Task: estimate the vdW-DF3-opt2 result for Hg(NH2)Cl (Pmma).
Answer: volume of the unit cell (10 atoms) 150.9 Å³

Q: What does PBE give for KLiHfN2 (P-4m2)?
A: The volume of the unit cell (Z = 1) is 88.19 Å³.

Task: estimate the HSE06 result for KFeO2 (P3121).
Answer: volume of the unit cell (12 atoms) 191.4 Å³

Q: What does PBEsol give for NbInF3 (Pm-3m)?
A: The volume of the unit cell (Z = 1) is 76.80 Å³ and the volume per atom is 15.36 Å³.

Task: estimate the PET-OMAD-S+D3(BJ) (machine-learned potential) result for ordered SrS0.5Te0.5 (P4/mmm).
Answer: volume of the unit cell 121.3 Å³ and number of atoms in the cell 4

Q: What does PBEsol give for RbLiCdSeS (C2221)?
A: The volume of the unit cell (20 atoms) is 497.0 Å³ and the volume per atom is 24.85 Å³.

Task: estimate the rSCAN result for CsIrSe2 (P63/mmc).
Answer: volume of the unit cell (8 atoms) 203.4 Å³

Task: estimate the SOGGA result for Y2ZnIn (P4/mmm).
Answer: volume of the unit cell (4 atoms) 93.77 Å³

Task: estimate the BEEF-vdW result for Ag2O (silver(I) oxide) (Pnma).
Answer: volume of the unit cell (12 atoms) 186.2 Å³

Q: What does PBE give for Sn5S3Te2 (I4/mmm)?
A: The volume of the unit cell is 575.2 Å³ and the number of formula units Z is 2.

Task: estimate the PET-OMAD-S (machine-learned potential) result for V3Mo2Rh (P4/mmm).
Answer: volume of the unit cell 82.70 Å³ and number of atoms in the cell 6

Task: estimate the PBE result for MgHgZn2O4 (P3m1).
Answer: volume of the unit cell 109.0 Å³ and number of formula units Z 1

Task: estimate the B3LYP result for Bi5AlTiSi5O21 (P1).
Answer: volume of the unit cell 450.8 Å³ and number of atoms in the cell 33

Task: estimate the PET-OMat-S (machine-learned potential) result for ordered TaAs0.25P0.75 (C2).
Answer: volume of the unit cell 261.2 Å³, number of atoms in the cell 16 and volume per atom 16.33 Å³

Q: What does r2SCAN+rVV10 give for La2FeTe4 (Fd-3m)?
A: The volume of the unit cell (56 atoms) is 2054 Å³.

Q: What does PBEsol give for Rh2PtAl (P4/mmm)?
A: The volume of the unit cell is 55.40 Å³ and the number of atoms in the cell is 4.

Q: What does MACE-MPA-0 (machine-learned potential) give for MgCr4O8 (F-43m)?
A: The volume of the unit cell (52 atoms) is 584.3 Å³ and the volume per atom is 11.24 Å³.

Task: estimate the r2SCAN+D3(BJ) result for AuSi6F5 (Cmcm).
Answer: volume of the unit cell 1068 Å³ and number of formula units Z 4

Q: What does PBEsol0+SOC give for Cd2Pb2SeTe3 (R3m)?
A: The volume of the unit cell (hexagonal axes) is 901.7 Å³ and the number of formula units Z is 3.

Q: What does r2SCAN give for SrLaS2F (P4/nmm)?
A: The volume of the unit cell (Z = 2) is 243.0 Å³.

Task: estimate the r2SCAN result for TaV2N3 (P31m).
Answer: volume of the unit cell 136.4 Å³ and number of atoms in the cell 12

Task: estimate the r2SCAN result for TaRu2In (Fm-3m).
Answer: volume of the unit cell (16 atoms) 253.5 Å³

Task: estimate the r2SCAN result for PtGaAl (Cmce).
Answer: volume of the unit cell 402.7 Å³, number of atoms in the cell 24 and volume per atom 16.78 Å³

Q: What does PBE give for ordered NiGe0.5Si0.5 (P21/m)?
A: The volume of the unit cell is 103.9 Å³ and the number of atoms in the cell is 8.